r²SCAN gives BaRh$_{3}$Si$_{2}$ [P6/mmm] a principal EFG component V$_{zz}$ at the Ba site of 23.2 ×10²¹ V/m², a barium electric field gradient (EFG) asymmetry parameter of 0.00, an absolute value of the nuclear quadrupole coupling constant of barium of 133 MHz, a highest ν$_{NQR}$(Ba) of 66.3 MHz, a principal EFG component V$_{zz}$ at the Rh site of 2.43 ×10²¹ V/m² and a rhodium electric field gradient (EFG) asymmetry parameter of 0.20.
r²SCAN gives KLi$_{3}$Pa$_{4}$O$_{12}$ [Im-3] an E(VB) − E(VB−1) of 0.00 eV.
HSE06 predicts that iron monoboride (FeB) [Cmcm] (ε$_{biax}$ = +2.4% in the (001) plane) (remark: doubtful: the cells may be in different spin or electronic states, so their differences needn't come from the stated change) has a lowest Γ-point phonon frequency excluding acoustic modes (imaginary reported as negative) of 116.7 cm^-1.
r2SCAN+U and PBEsol+U gives inverse spinel nickel gallate [P4$_{1}$22] a static dielectric constant κ of 10.2.
r²SCAN predicts that HfTi3Si2Ge2 [Pm] (+0.5% uniaxial strain along [001]) has a lattice constant a of 5.101 Å, a lattice parameter b of 3.709 Å, a c-axis lattice parameter of 6.750 Å, a density ρ of 6.807 g/cm^3, an average nearest-neighbor distance of 2.546 Å and a minimum first-shell distance around Si of 2.403 Å.
HSEsol predicts that the (11-20) surface of TaWC2 [P-6m2] (4.4 Å film) has a vacuum work function of 4.42 eV.
r2SCAN+rVV10 gives Cs$_{2}$MgZnCl$_{6}$ [R-3m] a m$_{e}$* in the ab plane of 0.42 m0 and a conduction-band effective mass along c of 1.7 m0.
r²SCAN predicts that calcium-ferrite-type CaGa$_{2}$O$_{4}$ (temperature: 600 K) has a cutoff frequency for 50% of the phonon heat transport of 99 cm^-1 and a cutoff frequency for 90% of the phonon heat transport of 258 cm^-1.
r2SCAN+rVV10 gives NiMnTeS [R3m] (temperature: 300 K) a median mean free path of heat carriers of 34 nm, a median group velocity v$_{g}$ of the heat carriers of 1.9 km/s and a thermal-conductivity-weighted median phonon lifetime of 18 ps.
r²SCAN predicts that La$_{4}$AsS$_{3}$ [I4/mmm] has a cell volume per atom of 26.6 Å^3/atom.
r²SCAN predicts that ScRuIn$_{5}$ [P4/mmm] has an ω$_{p}$ of 4.25 eV, an rms band velocity at the Fermi level of 6.05 ×10⁵ m/s, a bulk resistivity × electron mean free path of 17.1 ×10⁻¹⁶ Ω m², a smallest principal plasma frequency of 3.96 eV, a largest principal value of ω$_{p}$ of 4.38 eV and a figure of merit ρλ along the optimal transport axis of 15.8 ×10⁻¹⁶ Ω m².
SCAN+rVV10 gives a neutral Ga interstitial in InGa2PAs2 [P3m1] (36-atom cell, from the pure elements) (remark: doubtful: it includes the strain energy of another functional's geometry) an energy of formation of 2.37 eV.
r²SCAN gives Pd$_{4}$PtAu$_{4}$ [I4/mmm] an unscreened Drude ħω_p of 5.93 eV, a smallest eigenvalue of the unscreened plasma frequency tensor of 5.78 eV, a −Re(ε)/Im(ε) at a wavelength of 633 nm of 0.65, a solar absorptance of an opaque sample of 31 %, a fraction of daylight transmitted by a 10-nm-thick film of 28 % and a hyperbolic spectral bandwidth Δ(ħω) of 0.00 eV.
PBEsol predicts that oxygen replacing carbon (O$_{\mathrm{C}}$) (next to 4 Hf and 2 Zr) in Hf$_{2}$Zr$_{3}$C$_{5}$ [C2/m] (substitution level 1/15) has an electronic DOS in a window of about ±0.4 eV centered on the Fermi energy of 0.168 states/eV per atom.
PBEsol predicts that Cu$_{6}$SiGe [Pmm2] has a cell volume per atom of 12.0 Å^3/atom.
r2SCAN+rVV10 gives LaIBr$_{2}$ [Cmcm] a cell volume per atom of 32.4 Å^3/atom.
PBEsol+U predicts that WMoO$_{4}$ [Cmmm] has a static dielectric constant κ of 22.7.
r²SCAN gives TiRh2Zn [Fm-3m] a real part ε$_{1}$ of the complex permittivity for 633 nm light of 2.9 and a dielectric loss factor ε″ at 633 nm wavelength of 18.
r²SCAN predicts that Nb$_{2}$CrMn$_{3}$ [R-3m] has a CIELAB lightness of 81, an a* (CIELAB colour) of 1, a b* (CIELAB color) of 0.00 and a C*$_{ab}$ of 1.
HSE06 with spin–orbit coupling predicts that BaSrTi$_{2}$N$_{4}$ [P4mm] has an intrinsic Seebeck coefficient at 900 K with DOS scattering of -1021 μV/K.
r²SCAN predicts that a (50-1)-oriented surface of Fe$_{8}$Co$_{2}$Ga [C2/m] has a specific surface energy of 2.47 J m⁻².
r²SCAN predicts that HfNiSi$_{3}$ [Cmmm] has an unscreened Drude ħω_p of 3.49 eV, a smallest eigenvalue of the unscreened plasma frequency tensor of 2.28 eV, a ħω of the lowest plasmon of 19.21 eV, a solar absorptance of an opaque sample of 43 %, a fraction of daylight transmitted by a 10-nm-thick film of 21 % and a hyperbolic spectral bandwidth Δ(ħω) of 0.00 eV.
r2SCAN+DMFT at 600 K with a fixed double counting, paramagnetic gives Ta$_{3}$Fe$_{7}$NiPt [P3m1] a paramagnetic DMFT band gap of 0.0 eV, a maximum DMFT instantaneous local moment √⟨m_z²⟩ of 1.97 Bohr magnetons and a long-time μ$_{loc}$ (DMFT) of 0.85 Bohr magnetons.
HSE06 predicts that NaSr$_{2}$AcO$_{4}$ [P2/m] has a calculated minimum direct energy gap of 4.14 eV, a calculated E$_{gap}$ with SO coupling of 3.95 eV and a calculated minimum direct band gap with spin-orbit coupling of 4.09 eV.